Calculated properties

K₂BaCu(NO₂)₆ (space group #69) / r2SCAN+U / magnetic moment 1.00 μB/formula unit
EuCdGeSe₄ (space group #40) / optB88-vdW (remark: in its own antiferromagnetic order) / magnetic moment 0.00 μB/formula unit
CuCl₃ (space group #12) / HSE06+D3(BJ) / magnetic moment 0.00 μB/formula unit
GeO₂ (space group #230) / r2SCAN meta-GGA / magnetic moment 0.00 μB/formula unit